r2SCAN meta-GGA predicts that hexagonal AuRhO2 (P6_3/mmc) has a net magnetic moment of 0.00 μB per formula unit.